DFT results

r2SCAN predicts that cubic barium bismuthate in Fm-3m, no. 225 has a net magnetic moment of 0.00 μB/formula unit.
r2SCAN gives Hf2CoN2 in I4/mmm, no. 139 a net magnetic moment of 0.78 μB/formula unit.
r2SCAN predicts that Pd6NiSe4 in P21, no. 4 (remark: the magnetic order is undecided) has a net moment per formula unit of 0.00 μB.
r2SCAN predicts that Ba3Sr2Mg2 in R-3m has a M_tot of 0.00 μB per formula unit.
PBE+U predicts that Mn3SeO6 in R-3, no. 148 (remark: another spin order may be lower) has a magnetic moment of 13.0 μB/formula unit.
PBEsol predicts that AuRh3Ca2 in R-3m, no. 166 has a magnetic moment of 0.00 μB per formula unit.
r2SCAN0 gives RbLiF2 in C2/c a total magnetic moment per formula unit of 0.00 μ_B.
r2SCAN predicts that ThAgRbF6 in P-6, no. 174 has a M_tot of 0.00 μB per formula unit.
PBE gives C15 Ir2Y a magnetic moment of 0.00 μB per formula unit.
r2SCAN predicts that AlNiFeZr in F-43m, no. 216 has a total magnetic moment per formula unit of 0.00 μ_B.
r2SCAN+rVV10 gives Ba2NF in R-3m, no. 166 a total magnetic moment per formula unit of 0.00 μB.
r2SCAN predicts that NbWSi in P-62m has a total spin moment of 0.00 μB per formula unit.
HSE06 predicts that ZnWO4 in Fd-3m has a net magnetic moment of 0.00 μB per formula unit.
r2SCAN gives Sc4CuC2 in Cmcm a magnetic moment of 0.00 μB/formula unit.
PBE predicts that BaNdCuSe3 in Cmcm (remark: 4f moments left out) has a total spin moment of 0.00 μB/formula unit.
r2SCAN+rVV10 predicts that AlLiPH in P3m1, no. 156 has a net moment per formula unit of 0.00 μB.
OFR2 predicts that V3NbCN3 in P3m1, no. 156 (remark: another spin order may be lower) has a net magnetic moment of 1.85 μB/formula unit.
r2SCAN+rVV10 predicts that KSi2BO6 in I41/a, no. 88 has a total spin moment of 0.00 μB per formula unit.
r2SCAN+U gives InCoTlF6 in C2/m, no. 12 a total magnetic moment of 0.00 μB/formula unit.
r2SCAN predicts that FeYGe in Cmcm, no. 63 has a magnetic moment per formula unit of 0.00 μB.
r2SCANh predicts that Ba2GeSb2P2 in I212121, no. 24 has a net magnetic moment of 0.00 μB/formula unit.
HSE06 predicts that PtCoGa in P-1 (remark: another spin order may be lower) has a magnetic moment per formula unit of 1.84 μB.
r2SCAN predicts that Bi4InCuBa4 in Pna21, no. 33 has a total spin moment of 0.00 μB/formula unit.
r2SCAN gives Pd3Cr in I4/mmm, no. 139 (remark: other calculations of this phase find no net moment) a net moment of 3.38 μB/formula unit.
HSE06 predicts that LuTl2NaF6 in C2/m, no. 12 has a total magnetic moment per formula unit of 0.00 μB.
r2SCANh predicts that TiHfCa2O6 in R3, no. 146 has a net moment per formula unit of 0.00 μB.
r2SCAN+U predicts that RhAlO3 in C2/m, no. 12 has a total spin moment of 0.00 μB/formula unit.
r2SCAN gives Os2NiO6 in P321, no. 150 a total spin moment of 0.68 μB/formula unit.
PBEsol+SOC predicts that PbU in P4/mmm, no. 123 (remark: another spin order may be lower) has a total magnetic moment of 2.63 μB per formula unit.
r2SCAN predicts that W2SiO6 in P-3m1, no. 164 has a net moment of 0.00 μB/formula unit.
r2SCAN+U gives CoNi6LiO8 in Fm-3m, no. 225 a total spin moment of 0.00 μB per formula unit.
HSE06 gives NaGaSi7P2 in P21/m a total magnetic moment of 0.00 μB per formula unit.